First-principles data

Within r2SCAN, trigonal RhPtSb2 in P-3m1 is found to have an electrons per atom (filled shells, Sb 5p) of 3.2 and a band centre from the Fermi level (filled shells, Sb 5p) of -4.21 eV.

Within r2SCAN+rVV10, tetragonal Ca4Se3S in P4/mmm is found to have a distance to the next valence band of 0.00 eV.

Within HSE06, hexagonal TaAuCo in P6_3/mmc is found to have a lowest optical phonon at the zone centre (negative if imaginary) of -132.0 cm⁻¹.

FeSiF6 in P-1 was studied in r2SCAN+U, where its mean field temperature equals 1.9 K, its Curie Weiss temperature equals -2.0 K, its magnon bandwidth equals 0.29 meV, its fastest magnon speed equals 0.17 km/s and its slowest magnon speed equals 0.02 km/s.